DFT results

BaPb4SnS6 in C2/m was studied in hybrid DFT (HSE06), where its unit-cell volume (24 atoms) equals 657.0 Å³. SrCaCu2P2 in Pnnm was studied in hybrid DFT (HSE06), where its unit cell volume equals 237.4 Å³, its number of formula units Z equals 2 and its volume per atom equals 19.78 Å³. Within DFT (PBEsol), α-CdSO4 in Pmn21 is found to have a unit cell volume (12 atoms) of 147.2 Å³. Within DFT (r2SCAN), LiMg2Ag in Fm-3m is found to have a cell volume V (16 atoms) of 293.0 Å³. RuAl7 in Cmmm was studied in DFT (r2SCAN), where its conventional cell volume (Z = 2) equals 239.6 Å³. LaAsO4 in I41/a was studied in DFT (r2SCAN), where its conventional cell volume equals 320.2 Å³, its number of atoms in the cell equals 24 and its volume per atom equals 13.34 Å³. TaSe3 in P21/m was studied in optB86b-vdW, where its unit cell volume equals 171.0 Å³, its number of atoms in the cell equals 8 and its volume per atom equals 21.37 Å³. Within DFT (PBE), UMoC2 in Pnma is found to have a cell volume (16 atoms) of 200.5 Å³ and a volume per atom of 12.53 Å³.